Simulation summary

[r2SCAN+rVV10 shifted to the HSE06 gap] C3H4N4Na2O7 in C2/c, No. 15: photon energy at which the direct absorption coefficient reaches 1 μm⁻¹ = 2.82 eV, calculated absorption onset energy minus bandgap = 0.02 eV, photon energy at which the direct absorption coefficient reaches 10 μm⁻¹ = 2.82 eV, direct absorption coefficient at 589 nm = 0.00 per μm, ideal PCE at 0.5 μm absorber thickness (direct transitions only) = 6.4 %
[r2SCAN+rVV10 shifted to the HSE06 gap] C22H24Er2O16 in P-1, No. 2 (remark: 4f levels left out): photon energy at which the direct absorption coefficient reaches 1 μm⁻¹ = 4.59 eV, calculated absorption onset energy minus bandgap = 0.07 eV, photon energy at which the direct absorption coefficient reaches 10 μm⁻¹ = 4.59 eV, direct absorption coefficient at 589 nm = 0.00 per μm, ideal PCE at 0.5 μm absorber thickness (direct transitions only) = 0.0 %
[r2SCAN shifted to the HSE06 gap] Rb2BaAs2O6 in C2/m: photon energy at which the direct absorption coefficient reaches 1 μm⁻¹ = 5.24 eV, calculated absorption onset energy minus bandgap = 0.00 eV, photon energy at which the direct absorption coefficient reaches 10 μm⁻¹ = 5.37 eV, direct absorption coefficient at 589 nm = 0.00 per μm, ideal PCE at 0.5 μm absorber thickness (direct transitions only) = 0.0 %
[r2SCAN shifted to the HSE06 gap] Ag2Cu(NO3)4 in P-1, No. 2: photon energy at which the direct absorption coefficient reaches 1 μm⁻¹ = 3.50 eV, calculated absorption onset energy minus bandgap = 0.15 eV, photon energy at which the direct absorption coefficient reaches 10 μm⁻¹ = 3.63 eV, direct absorption coefficient at 589 nm = 0.00 per μm, ideal PCE at 0.5 μm absorber thickness (direct transitions only) = 1.2 %
[r2SCAN+U shifted to the HSE06 gap] Na2FeGeF6 in P1, No. 1: photon energy at which the direct absorption coefficient reaches 1 μm⁻¹ = 5.01 eV, calculated absorption onset energy minus bandgap = 1.13 eV, photon energy at which the direct absorption coefficient reaches 10 μm⁻¹ = 5.21 eV, direct absorption coefficient at 589 nm = 0.00 per μm, ideal PCE at 0.5 μm absorber thickness (direct transitions only) = 0.0 %
[r2SCAN shifted to the HSE06 gap + spin-orbit coupling] KBi2SbO6 in R3, No. 146: photon energy at which the direct absorption coefficient reaches 1 μm⁻¹ = 3.33 eV, calculated absorption onset energy minus bandgap = 0.20 eV, photon energy at which the direct absorption coefficient reaches 10 μm⁻¹ = 3.34 eV, direct absorption coefficient at 589 nm = 0.00 per μm, ideal PCE at 0.5 μm absorber thickness (direct transitions only) = 2.0 %
[r2SCAN shifted to the HSE06 gap] MgCO3 in P321: photon energy at which the direct absorption coefficient reaches 1 μm⁻¹ = 7.50 eV, calculated absorption onset energy minus bandgap = 0.52 eV, photon energy at which the direct absorption coefficient reaches 10 μm⁻¹ = 7.81 eV, direct absorption coefficient at 589 nm = 0.00 per μm, ideal PCE at 0.5 μm absorber thickness (direct transitions only) = 0.0 %
[r2SCAN+U shifted to the HSE06 gap] MgHgNiF6 in P-31c: photon energy at which the direct absorption coefficient reaches 1 μm⁻¹ = 4.71 eV, calculated absorption onset energy minus bandgap = 0.74 eV, photon energy at which the direct absorption coefficient reaches 10 μm⁻¹ = 5.30 eV, direct absorption coefficient at 589 nm = 0.00 per μm, ideal PCE at 0.5 μm absorber thickness (direct transitions only) = 0.0 %
[r2SCAN shifted to the HSE06 gap + spin-orbit coupling] CaBi2B4O10 in P-1, No. 2: photon energy at which the direct absorption coefficient reaches 1 μm⁻¹ = 4.32 eV, calculated absorption onset energy minus bandgap = 0.07 eV, photon energy at which the direct absorption coefficient reaches 10 μm⁻¹ = 4.40 eV, direct absorption coefficient at 589 nm = 0.00 per μm, ideal PCE at 0.5 μm absorber thickness (direct transitions only) = 0.0 %
[r2SCAN+rVV10 shifted to the HSE06 gap] KTlAg2I4 in I222: photon energy at which the direct absorption coefficient reaches 1 μm⁻¹ = 3.34 eV, calculated absorption onset energy minus bandgap = 0.58 eV, photon energy at which the direct absorption coefficient reaches 10 μm⁻¹ = 3.42 eV, direct absorption coefficient at 589 nm = 0.00 per μm, ideal PCE at 0.5 μm absorber thickness (direct transitions only) = 1.6 %
[r2SCAN shifted to the HSE06 gap] Rb3H6TeO6Cl3 in R-3c, No. 167: photon energy at which the direct absorption coefficient reaches 1 μm⁻¹ = 5.31 eV, calculated absorption onset energy minus bandgap = 0.06 eV, photon energy at which the direct absorption coefficient reaches 10 μm⁻¹ = 5.96 eV, direct absorption coefficient at 589 nm = 0.00 per μm, ideal PCE at 0.5 μm absorber thickness (direct transitions only) = 0.0 %
[r2SCAN shifted to the HSE06 gap] Cs3(B12H12)I in R-3m, No. 166: photon energy at which the direct absorption coefficient reaches 1 μm⁻¹ = 5.78 eV, calculated absorption onset energy minus bandgap = 0.09 eV, photon energy at which the direct absorption coefficient reaches 10 μm⁻¹ = 6.40 eV, direct absorption coefficient at 589 nm = 0.00 per μm, ideal PCE at 0.5 μm absorber thickness (direct transitions only) = 0.0 %
[r2SCAN shifted to the HSE06 gap] Al2O3 (alumina) in C2/c, No. 15: photon energy at which the direct absorption coefficient reaches 1 μm⁻¹ = 7.05 eV, calculated absorption onset energy minus bandgap = 0.25 eV, photon energy at which the direct absorption coefficient reaches 10 μm⁻¹ = 8.14 eV, direct absorption coefficient at 589 nm = 0.00 per μm, ideal PCE at 0.5 μm absorber thickness (direct transitions only) = 0.0 %
[r2SCAN shifted to the HSE06 gap] SrSi(PO4)2 in C2/m, No. 12: photon energy at which the direct absorption coefficient reaches 1 μm⁻¹ = 8.46 eV, calculated absorption onset energy minus bandgap = 0.97 eV, photon energy at which the direct absorption coefficient reaches 10 μm⁻¹ = 9.35 eV, direct absorption coefficient at 589 nm = 0.00 per μm, ideal PCE at 0.5 μm absorber thickness (direct transitions only) = 0.0 %
[r2SCAN shifted to the HSE06 gap] BaAsF5 in Pbcm: photon energy at which the direct absorption coefficient reaches 1 μm⁻¹ = 6.92 eV, calculated absorption onset energy minus bandgap = 0.18 eV, photon energy at which the direct absorption coefficient reaches 10 μm⁻¹ = 7.05 eV, direct absorption coefficient at 589 nm = 0.00 per μm, ideal PCE at 0.5 μm absorber thickness (direct transitions only) = 0.0 %
[r2SCAN+rVV10 shifted to the HSE06 gap] C12H10N4O2 in C2/c, No. 15: photon energy at which the direct absorption coefficient reaches 1 μm⁻¹ = 4.72 eV, calculated absorption onset energy minus bandgap = 0.07 eV, photon energy at which the direct absorption coefficient reaches 10 μm⁻¹ = 4.89 eV, direct absorption coefficient at 589 nm = 0.00 per μm, ideal PCE at 0.5 μm absorber thickness (direct transitions only) = 0.0 %
[r2SCAN+rVV10 shifted to the HSE06 gap] C4H6HgN8S2 in P21/c, No. 14: photon energy at which the direct absorption coefficient reaches 1 μm⁻¹ = 3.79 eV, calculated absorption onset energy minus bandgap = 0.06 eV, photon energy at which the direct absorption coefficient reaches 10 μm⁻¹ = 4.02 eV, direct absorption coefficient at 589 nm = 0.00 per μm, ideal PCE at 0.5 μm absorber thickness (direct transitions only) = 0.3 %
[r2SCAN+rVV10 shifted to the HSE06 gap] K3ReCl7 in Cm, No. 8: photon energy at which the direct absorption coefficient reaches 1 μm⁻¹ = 3.13 eV, calculated absorption onset energy minus bandgap = 0.01 eV, photon energy at which the direct absorption coefficient reaches 10 μm⁻¹ = 4.07 eV, direct absorption coefficient at 589 nm = 0.00 per μm, ideal PCE at 0.5 μm absorber thickness (direct transitions only) = 1.9 %
[r2SCAN shifted to the HSE06 gap] CsC2AsH6Se2 in C2/c: photon energy at which the direct absorption coefficient reaches 1 μm⁻¹ = 3.47 eV, calculated absorption onset energy minus bandgap = 0.03 eV, photon energy at which the direct absorption coefficient reaches 10 μm⁻¹ = 3.89 eV, direct absorption coefficient at 589 nm = 0.00 per μm, ideal PCE at 0.5 μm absorber thickness (direct transitions only) = 1.4 %
[r2SCAN+U shifted to the HSE06 gap] Li4ScUO6 in C2, No. 5: photon energy at which the direct absorption coefficient reaches 1 μm⁻¹ = 3.96 eV, calculated absorption onset energy minus bandgap = 0.08 eV, photon energy at which the direct absorption coefficient reaches 10 μm⁻¹ = 5.72 eV, direct absorption coefficient at 589 nm = 0.00 per μm, ideal PCE at 0.5 μm absorber thickness (direct transitions only) = 0.0 %
[r2SCAN shifted to the HSE06 gap] CaCN2 (calcium cyanamide) in Pnma, No. 62: photon energy at which the direct absorption coefficient reaches 1 μm⁻¹ = 5.82 eV, calculated absorption onset energy minus bandgap = 0.43 eV, photon energy at which the direct absorption coefficient reaches 10 μm⁻¹ = 6.14 eV, direct absorption coefficient at 589 nm = 0.00 per μm, ideal PCE at 0.5 μm absorber thickness (direct transitions only) = 0.0 %
[r2SCAN shifted to the HSE06 gap] Na3PaO4 in Cmmm, No. 65: photon energy at which the direct absorption coefficient reaches 1 μm⁻¹ = 5.61 eV, calculated absorption onset energy minus bandgap = 0.62 eV, photon energy at which the direct absorption coefficient reaches 10 μm⁻¹ = 6.25 eV, direct absorption coefficient at 589 nm = 0.00 per μm, ideal PCE at 0.5 μm absorber thickness (direct transitions only) = 0.0 %
[r2SCAN+rVV10 shifted to the HSE06 gap] Cs4Rb3AgCl8 in C2/m: photon energy at which the direct absorption coefficient reaches 1 μm⁻¹ = 5.79 eV, calculated absorption onset energy minus bandgap = 1.12 eV, photon energy at which the direct absorption coefficient reaches 10 μm⁻¹ = 6.39 eV, direct absorption coefficient at 589 nm = 0.00 per μm, ideal PCE at 0.5 μm absorber thickness (direct transitions only) = 0.0 %
[r2SCAN shifted to the HSE06 gap] SrZnO2 (strontium zinc oxide) in R-3m, No. 166: photon energy at which the direct absorption coefficient reaches 1 μm⁻¹ = 4.50 eV, calculated absorption onset energy minus bandgap = 0.63 eV, photon energy at which the direct absorption coefficient reaches 10 μm⁻¹ = 4.96 eV, direct absorption coefficient at 589 nm = 0.00 per μm, ideal PCE at 0.5 μm absorber thickness (direct transitions only) = 0.0 %